First-principles data

Within self-consistent phonons (a learned potential corrected by r²SCAN, on DFT's structure as the potential relaxed it when warm), tetragonal ZnAl2GeN4 (space group I-42m) is found to have a dynamical stabilization temperature (SCPH, r2SCAN-corrected potential) of 0.0 K, an anharmonicity measure σ^A at 600 K without zero-point motion (SCPH, r2SCAN-corrected potential) of 0.20, a lowest cell-doubling ω_static (SCPH, 600 K, r2SCAN-corrected MLP) of 140 cm⁻¹, a static-limit frequency of the softest q = 0 optical phonon at 600 K from SCPH with a machine-learned force field corrected to r²SCAN of 188 cm⁻¹, a lowest optical ω_static(Γ), if polar (SCPH, 600 K, r2SCAN-corrected MLP) of 188 cm⁻¹ and a minimum static SCPH frequency in the supercell at 600 K with a machine-learned potential corrected to r2SCAN of 98 cm⁻¹.